Calculated properties

- rock-salt zirconium nitride: optB86b-vdW cell volume V 95.98 Å³, number of formula units Z 4
- orthorhombic Al5Co6Nb (space group Cmmm): DFT-PBEsol cell volume V 283.3 Å³, number of formula units Z 2
- trigonal AuPdS4V2 (space group P312): DFT-r2SCAN cell volume V (24 atoms) 392.3 Å³
- TlZnCl3 (space group Pnma): r2SCAN+rVV10 cell volume V 482.6 Å³, number of formula units Z 4
- cubic MgPdPtTi (space group F-43m): r2SCAN+SOC cell volume V 248.7 Å³, number of atoms in the cell 16, volume per atom 15.54 Å³
- hexagonal B2C2Ge3Hg3 (space group P-6m2): DFT-PBEsol cell volume V (Z = 1) 162.2 Å³, volume per atom 16.22 Å³
- trigonal N4RuTa3 (space group P-3m1): DFT-HSE06 cell volume V (Z = 1) 83.55 Å³
- rhombohedral Br2HTh (space group R3m): r2SCAN+rVV10 cell volume V (hexagonal axes) 291.6 Å³, number of formula units Z 3